Simulation summary

DFT (PBEsol) predicts that ordered Ta₀.₈Nb₀.₂ (space group R3̄m, no. 166) has a lowest optical phonon at the zone centre (negative if imaginary) of 109.8 cm⁻¹.